Task: estimate the r2SCAN+rVV10 shifted to the HSE06 gap result for monoclinic Na3ErBr6 in C2, monoclinic.
Answer: static refractive index n(0) 1.74, electronic dielectric constant 3.03, refractive index at 589 nm 1.77, optical birefringence (λ → ∞) 0.009, birefringence Δn at 589 nm 0.009 and Abbe's number 34

Task: estimate the HSE06 result for DyAlCO in P63mc (remark: 4f levels left out).
Answer: theoretical band gap E_g 2.14 eV

Task: estimate the r2SCAN result for tetragonal Y3RhPd2 in P4/mmm, tetragonal.
Answer: bare conduction-electron plasma energy E_p 5.67 eV, lowest plasmon energy 11.17 eV, localized surface plasmon resonance quality factor −ε_1/ε_2 at 633 nm 0.58, solar absorptance of an opaque sample 39 %, daylight transmittance of a 10 nm film 45 % and width of the photon-energy range with hyperbolic dispersion 0.00 eV

Task: estimate the r2SCAN+rVV10 result for La3As2Se in P-3m1.
Answer: DOS at E_F 0.30 per eV per atom

Task: estimate the HSE06 result for GeC in Iba2.
Answer: cell volume per atom 11.4 Å³/atom

Task: estimate the r2SCAN+U+rVV10 result for monoclinic LiTiBr4 in P2/m, monoclinic.
Answer: formation energy per atom -1.54 eV/atom

Q: What does r2SCAN give for monoclinic La2ThTaO6Cl3 in Pm, monoclinic?
A: The cell volume per atom is 16.1 Å³/atom.

Task: estimate the r2SCAN+U result for triclinic Li2MgCrF6 in P1, triclinic.
Answer: VB effective density of states at room temperature 1.5e+21 cm⁻³ and energy separation to the next valence band of the same spin 0.98 eV

Q: What does OFR2 give for Sb2ScAlO6 in R3m?
A: The electron effective mass m* is 0.51 m_e.

Q: What does PBEsol give for orthorhombic ordered Cd0.6Hg0.4Te in Imm2, orthorhombic?
A: The formation energy per atom is -0.28 eV/atom.

Task: estimate the r2SCAN result for SrPtGa2 in Cmcm.
Answer: strontium electric field gradient (V_zz) 2.85 ×10²¹ V/m², asymmetry parameter of the electric field gradient at Sr 0.20, magnitude of C_Q(Sr) 21.0 MHz and highest nuclear quadrupole resonance frequency of strontium 3.49 MHz

Q: What does r2SCAN give for BaTiTeO6 in P-31c?
A: The static k value is 12.8.

Q: What does r2SCAN give for monoclinic Ru5Rh in Cm, monoclinic?
A: The formation energy per atom is 0.00 eV/atom.

Task: estimate the r2SCAN+rVV10 result for cubic RuAl (100)/hexagonal Na3As (10-10), fit 3 (remark: this method failed a lab check: work of separation).
Answer: interface separation energy 2.06 J/m^2

Q: What does r2SCAN give for tetragonal CaSc2Ga9 in P4/mmm, tetragonal?
A: The mean interband ε″ (800–2500 nm) is 43.

Task: estimate the r2SCAN result for orthorhombic La3B4 in Immm, orthorhombic.
Answer: bare conduction-electron plasma energy E_p 4.86 eV, unscreened plasma energy (minimum over polarisation directions) 2.31 eV, lowest plasmon energy 9.94 eV, localized surface plasmon resonance quality factor −ε_1/ε_2 at 633 nm 0.45, solar absorptance of an opaque sample 45 % and daylight transmittance of a 10 nm film 42 %